First-principles data

At the r²SCAN level, ScTi3Mo3 [R-3] shows a unit-cell volume (hexagonal axes) of 703.1 Å³, a number of formula units Z of 6 and a volume per atom of 16.74 Å³.
At the LDA level, Pd₄Te₅Se₃ [R3, no. 146] shows a unit cell volume (hexagonal axes) of 773.6 Å³ and a number of formula units Z of 3.
According to PBE, RuCoSc₂O₆ [C2/m, no. 12] has a conventional cell volume (20 atoms) of 220.9 Å³.
According to PBEsol, Mn₂ZrB₄ [Imm2, no. 44] (remark: doubtful: it relaxed to a cell whose proportions differ from the given one's by over 8%) has a unit-cell volume (14 atoms) of 128.4 Å³ and a volume per atom of 9.171 Å³.
At the BEEF-vdW level, Mo4InB2P [P-6m2] shows a volume of the conventional unit cell of 113.2 Å³, a number of atoms in the cell of 8 and a volume per atom of 14.15 Å³.
At the rev-vdW-DF2 level, CoCdCl₄ [C2/m, no. 12] shows a volume of the conventional unit cell (12 atoms) of 269.7 Å³ and a volume per atom of 22.47 Å³.
According to r²SCAN, SrPd2AsP [I4mm] has a unit-cell volume of 187.7 Å³ and a number of atoms in the cell of 10.
At the PBEsol level, delafossite CuGaO2 [R-3m] shows a cell volume V (hexagonal axes) of 131.3 Å³ and a number of atoms in the cell of 12.
According to r2SCAN+U, Cr₃LaO₆ [Pnma, no. 62] has a cell volume V of 897.6 Å³ and a number of atoms in the cell of 80.
According to r²SCAN, AgPtZrMg [F-43m, no. 216] has a volume of the unit cell of 287.3 Å³ and a number of formula units Z of 4.
According to PBEsol, Sc4Ir2Au [R-3m] has a cell volume V (hexagonal axes) of 394.8 Å³ and a number of formula units Z of 3.
According to PBEsol, WSnS4 [Imma] has a unit cell volume (Z = 4) of 535.6 Å³.
According to r²SCAN, BeHg₂STe₂ [I-4m2, no. 119] has a volume of the conventional unit cell of 334.3 Å³, a number of atoms in the cell of 12 and a volume per atom of 27.86 Å³.
According to MACE-MPA-0 (machine-learned potential), Zr2Ti2PbSb [I4mm] has a unit cell volume of 254.3 Å³ and a number of atoms in the cell of 12.
At the LDA level, cubic WO₃ shows a unit cell volume (4 atoms) of 53.34 Å³.
At the r²SCAN level, ZnCr₄Sb₄Te [R3m, no. 160] shows a unit cell volume (hexagonal axes) of 1352 Å³ and a number of atoms in the cell of 60.
According to PBE, AcLiTe₂ [Fm-3m, no. 225] has a unit-cell volume of 497.1 Å³ and a number of formula units Z of 4.
At the PBEsol level, PdIrCoRuSi₈ [Pmm2, no. 25] shows a volume of the conventional unit cell (12 atoms) of 173.7 Å³.
At the LAK level, Al2PSb [P-4m2] shows a conventional cell volume (4 atoms) of 101.4 Å³ and a volume per atom of 25.36 Å³.
According to r²SCAN, AuSrBaGe₃ [Fmmm, no. 69] has a unit-cell volume (Z = 8) of 1274 Å³.
At the BEEF-vdW level, AuRb₂Cs₃Sb₂ [R-3m, no. 166] shows a cell volume V (hexagonal axes) of 1121 Å³, a number of atoms in the cell of 24 and a volume per atom of 46.73 Å³.
At the PBEsol level, delta-WN shows a conventional cell volume of 20.11 Å³ and a number of formula units Z of 1.
At the r²SCAN level, Ru₂SrO₆ [P-31m, no. 162] shows a conventional cell volume (Z = 1) of 123.8 Å³.
At the r²SCAN level, CuY₈P₅S₃ [P6₃/mmc, no. 194] shows a cell volume (34 atoms) of 724.2 Å³ and a volume per atom of 21.30 Å³.